DFT results

Task: estimate the DFT (r2SCAN) result for monoclinic ZnAs2.
Answer: unit cell volume 559.2 Å³ and number of formula units Z 8

Q: What does DFT (r2SCAN) give for SnNi3Y2Ge4 (space group P-4m2)?
A: The unit cell volume is 172.4 Å³, the number of formula units Z is 1 and the volume per atom is 17.24 Å³.

Task: estimate the DFT (r2SCAN) result for TiV3Pd12 (space group P4/mmm).
Answer: unit cell volume (Z = 1) 234.7 Å³

Task: estimate the DFT (r2SCAN) result for AuTlS (space group Pmma).
Answer: cell volume V 162.0 Å³, number of formula units Z 2 and volume per atom 27.00 Å³

Q: What does DFT (PBEsol) give for Y5Ge4 (space group Pnma)?
A: The cell volume (Z = 4) is 839.9 Å³ and the volume per atom is 23.33 Å³.

Q: What does DFT (r2SCAN) give for CaHf2Ir2 (space group I4/mmm)?
A: The cell volume is 219.4 Å³ and the number of atoms in the cell is 10.

Task: estimate the DFT (r2SCAN) result for CdTiRbAs2 (space group Pmmn).
Answer: cell volume 549.2 Å³, number of formula units Z 4 and volume per atom 27.46 Å³

Q: What does DFT (r2SCAN) give for Rh2BaSi2 (space group I4/mmm)?
A: The unit cell volume is 206.2 Å³, the number of formula units Z is 2 and the volume per atom is 20.62 Å³.

Q: What does PBE+D2 give for ZrCdCSe (space group P3m1)?
A: The conventional cell volume (Z = 1) is 88.39 Å³.

Task: estimate the DFT (r2SCAN) result for Fe2CoAl2Ga2 (space group Fmmm).
Answer: unit cell volume (28 atoms) 358.1 Å³

Q: What does DFT (r2SCAN) give for Ca2SiS8O28 (space group P21/c)?
A: The unit cell volume (Z = 2) is 1038 Å³.

Q: What does DFT (PBEsol) give for ScCs2I5 (space group P4/mmm)?
A: The unit-cell volume (8 atoms) is 381.3 Å³.